Computed values

## P-Cu2WS4
HSE06+D3 results
formation enthalpy: -0.4 eV/atom

## Li4PdHg2Cd (I4/mmm)
DFT (r2SCAN) results
formation enthalpy: -0.4 eV/atom

## AuI2Cl (P-421m)
DFT (LDA) results
formation enthalpy: -0.2 eV/atom

## RbTiF5 (R-3c)
r2SCAN+U results
formation enthalpy: -3.5 eV/atom

## ScCu2Si2 (I4/mmm)
DFT (r2SCAN) results
remark: doubtful: it includes the strain energy of another functional's geometry
formation enthalpy: -0.5 eV/atom

## CrZrOF5 (P1)
r2SCAN+U results
formation enthalpy: -3.5 eV/atom

## Ba2LaInSe5 (Cmc21)
DFT (r2SCAN) results
formation enthalpy: -1.9 eV/atom

## double perovskite Sr2MgTeO6 (I4/m)
DFT-PBE results
formation enthalpy: -2.3 eV/atom

## TlCa2LuO5 (Cmc21)
DFT (r2SCAN) results
formation enthalpy: -2.7 eV/atom

## CsMgP (P4/nmm)
r2SCAN+rVV10 results
formation enthalpy: -0.8 eV/atom

## LiAuSn (Pnma)
DFT (r2SCAN) results
formation enthalpy: -0.3 eV/atom

## delafossite CuAlO2 (R-3m)
DFT (r2SCAN) results
formation enthalpy: -2.3 eV/atom

## A15 Nb3Bi
DFT-PBE results
formation enthalpy: 0.0 eV/atom

## Ta2TiC3 (I4/mmm)
DFT (r2SCAN) results
formation enthalpy: -0.9 eV/atom

## TiTaGe2 (P4/mmm)
DFT (LDA) results
formation enthalpy: -0.2 eV/atom

## Li2O2 (R-3)
DFT (r2SCAN) results
formation enthalpy: -1.4 eV/atom
expt.: Li2O2 (hexagonal, P63/mmc): formation enthalpy = -632.62 kJ/mol (298 K)